DFT results

Calculations on A15 Cr3Pt (Pm-3n) (+2.25% biaxial strain in the (111) plane, other dimensions held) with GGA-PBEsol yield a calculated band gap of 0.00 eV. With r2SCAN and r2SCAN+rVV10, we obtain for ZnGa2Te2Se2 (P1) (remark: signs depend on the cell's orientation) a r42 of -0.89 pm/V, a r23 of -0.85 pm/V, a r51 of 0.52 pm/V, a r11 of 0.48 pm/V, a r13 of 0.46 pm/V and a r33 of -0.45 pm/V.